1. monoclinic Rb2CdZn2S4(010) surface [C2/m, #12], 5.8 Å thick film: r²SCAN surface electron affinity χ 2.96 eV
2. tetragonal MgBeSe2 [I-42d, #122], electrons: r²SCAN + SOC (PF/τ)_max (300 K) 6.4 ×10¹⁰ W/(m K² s), (PF/τ)_max (600 K) 21 ×10¹⁰ W/(m K² s), (PF/τ)_max (900 K) 40 ×10¹⁰ W/(m K² s)
3. D022 Ni3Al: r²SCAN bulk modulus 201 GPa; vs experimental value: Ni3Al (L1_2, Pm-3m): bulk modulus 173.9 GPa
4. triclinic C7H9LiO9S [P-1, #2]: r²SCAN+rVV10 zz component of the Li electric-field-gradient tensor in its principal axis system 0.065 ×10²¹ V/m², asymmetry parameter η of the Li EFG tensor 0.17, magnitude of the Li quadrupole coupling constant 0.063 MHz, highest zero-field quadrupole resonance frequency of the Li nuclei 0.032 MHz, zz component of the S electric-field-gradient tensor in its principal axis system -1.21 ×10²¹ V/m², asymmetry parameter η of the S EFG tensor 0.30
5. cubic KAg3ZrSe4 [P-43m, #215]: DFT-LDA lowest optical phonon frequency at Γ (imaginary shown as negative) 42.08 1/cm
6. tetragonal Ni4Pd5 [I4/mmm, #139]: GGA-PBEsol ρa(300 K) 4.6 μΩ·cm, electrical resistivity along the c axis at room temperature 3.9 μΩ·cm
7. monoclinic Y6ScAl2 [C2/m, #12]: r²SCAN mean atoms-in-molecules (AIM) basin volume for Y 26.6 Å3, mean atoms-in-molecules (AIM) basin volume for Sc 17.4 Å3, mean atoms-in-molecules (AIM) basin volume for Al 36.8 Å3
8. beta-Ga2Se3(010) surface [Cc, #9], half a plane of Ga2Se2 termination above GaSe, from the bulk band edges: HSE surface electron affinity χ 4.42 eV
9. BaCaNiGa [R3m]: r²SCAN+rVV10 shortest Ni–Ga bond length 2.43 Å, shortest Ca–Ga bond length 3.04 Å, shortest Ba–Ni bond length 3.32 Å
10. Pd7Ge4 [Imm2]: BEEF-vdW mean density of states in a window of roughly ±0.4 eV centred on EF 0.341 states/eV per atom
11. cubic Cs2PtCl6(111) with a cubic Au(111) overlayer, coincidence cell 2: r²SCAN+rVV10 with HSE06 band edges (remark: this method failed a lab check: a barrier's change between two metals on one substrate) n-type SBH 0.568 eV, p-type SBH 2.59 eV
12. monoclinic TlGaI4 [P2_1/c, #14]: r²SCAN+rVV10 √⟨u²⟩ per Cartesian component for Tl at 0 K 0.054 Å, √⟨u²⟩ per Cartesian component for Ga at 0 K 0.050 Å, √⟨u²⟩ per Cartesian component for I at 0 K 0.053 Å
13. Ca2Zn3Bi4 [Cmce]: r²SCAN+rVV10 DOS at the Fermi level (SOC included) 0.34 per eV per atom
14. triclinic Mg2Sc3Ag3 [P-1, #2], neutral Mg on the Ag site (8-fold site), 32-atom simulation cell, with respect to the elemental phases: HSE (remark: doubtful: it includes the strain energy of another functional's geometry) ΔEf 0.54 eV
15. orthorhombic TaVCr [Imma, #74]: r²SCAN interband ε2 at 0.5 eV 16, interband ε2 at 0.75 eV 20, interband ε2 at 1 eV 35, interband ε2 at 1.25 eV 37, interband ε2 at 1.5 eV 37, interband ε2 at 2 eV 42
16. monoclinic GaAlO3 [C2/m], Ga vacancy: r²SCAN with HSE06 band edges (+2/+1) charge transition level above the VBM 1.05 eV, (+2/+1) charge transition level below the CBM 4.08 eV, (+1/0) charge transition level above the VBM 1.24 eV, (+1/0) charge transition level below the CBM 3.90 eV, (−2/−3) charge transition level above the VBM 2.53 eV, (−2/−3) charge transition level below the CBM 2.61 eV